DFT results

- K3C4S (R-3m): DFT-PBEsol E<sub>f</sub> -0.41 eV atom⁻¹
- tetragonal Pt<sub>5</sub>InSi (platinum indium silicide) (P4/mmm, tetragonal), (1 1 2) facet, outermost layer 2 Pt, subsurface PtInSi: DFT-r2SCAN E<sub>surf</sub> 1.64 J m⁻²
- Ba3VPO8 (R-3m), random alloy: DFT-r2SCAN mean nearest-neighbour V–O distance 1.71 Å, mean nearest-neighbour P–O distance 1.55 Å
- orthorhombic ScSbTe<sub>3</sub> (Pnma, orthorhombic), Sb-on-Sc antisite defect, in the growth limit that most favours this defect: r2SCAN+rVV10 with HSE06 band edges (remark: further charges may be stable) E<sub>form</sub> at the VBM (q = 0) 0.09 eV
- ZnSiAsP (I212121), O on P's site, in the growth that favours it most: r2SCAN with HSE06 band edges (remark: further charges may be stable) E<sub>form</sub> at the VBM (q = +1) 1.14 eV, E<sub>form</sub> at the VBM (q = -1) 3.79 eV
- tetragonal Ba<sub>2</sub>CrO<sub>3</sub>F (P4/nmm, tetragonal): r2SCAN+U E<sub>hull</sub> 0.0 meV per atom, calculated density 6.01 g cm⁻³
- TiMo3N4 (P63/mmc), C substituting for N (next to 6 Mo), 4.17% C: DFT-r2SCAN lattice parameter along the a axis 5.711 Å, unit-cell parameter c 5.608 Å, average distance from the impurity site to the 6 nearest atoms 2.150 Å, lattice volume change on a per-atom basis 0.240 %
- MoSeS/phosphorene bilayer: r2SCAN+rVV10 adhesion energy 18.8 meV/Å^2, interfacial distance 3.38 Å, interface dipole energy 0.0348 eV
- PtTeS/TeO<sub>2</sub> bilayer: r2SCAN+rVV10 with HSE06 band edges (remark: this method failed a lab check: barrier for holes) valence-band offset (bottom layer minus the top layer) -0.219 eV
- 6-MnP<sub>4</sub>: r2SCAN + spin-orbit coupling (remark: The undoped crystal's own electrons and holes change the coefficient by 10 μV/K or more up to 10¹⁸ per cm³ at 600 K and up to 10¹⁹ at 900 K, and the second set's often at heavier doping and lower temperature too. Those values hang on the gap, and on giving electrons and holes the same relaxation time. r2SCAN usually makes a gap too narrow) intrinsic σ/τ at 600 K 0.0092 ×10¹⁸ per Ω m s, intrinsic σ/τ at 900 K 0.14 ×10¹⁸ per Ω m s
- trigonal Cs<sub>3</sub>As<sub>5</sub>O<sub>9</sub> (P31m, trigonal): DFT-r2SCAN m<sub>e</sub>* (∥ ab) 0.50 m_e, effective mass of electrons along the crystallographic c axis 1.4 m_e
- trigonal BaSrAg<sub>2</sub>P<sub>2</sub> (barium strontium silver phosphide) (P-3m1, trigonal), -1.2% biaxial strain parallel to (0001): PET-MAD-S 1.6 (machine-learned potential) lowest zone-center optical phonon frequency (negative if imaginary) 77.07 cm-1
- orthorhombic ZnGaAlO<sub>4</sub> (zinc gallium aluminum oxide) (Imma, orthorhombic): DFT-PBEsol highest zone-center phonon frequency of the computed cell 715.0 cm-1
- Ca₂CoWO₆ (P2₁/c, monoclinic), evaluated at temperature T = 300 K: r2SCAN+U frequency at 50% cumulative lattice thermal conductivity 71 cm-1, frequency at 90% cumulative lattice thermal conductivity 208 cm-1
- rhombohedral SrPd<sub>4</sub>AlSn<sub>2</sub> intermetallic (R-3m, rhombohedral): DFT-r2SCAN E<sub>f</sub> -0.70 eV atom⁻¹
- tetragonal La<sub>3</sub>Th<sub>2</sub>Ti<sub>2</sub>N<sub>8</sub> (lanthanum thorium titanium nitride) (I4/mmm, tetragonal): DFT-r2SCAN net magnetic moment μ 0.00 Bohr magnetons per atom